Computed values

[rSCAN] zinc-blende CuBr: unit cell volume (8 atoms) = 182.4 Å³
[r2SCAN] monoclinic Ca2AlF8 (C2/m, No. 12): unit cell volume (22 atoms) = 277.6 Å³